Simulation summary

We ran r²SCAN on KLi2As (space group #59) and found that its strongest infrared line is 315 cm-1, its strongest infrared line's intensity is 336 km/mol, its total infrared intensity is 858 km/mol and its highest polar longitudinal frequency is 455 cm-1.